Computed values

According to r2SCAN with spin-orbit coupling, Mg3HgTe4 (P-43m) has a r2SCAN+SOC band gap of 1.31 eV.